Simulation summary

tetragonal Ti5CrFe4 (space group P4/mmm, #123) / r2SCAN / bulk modulus K 184 GPa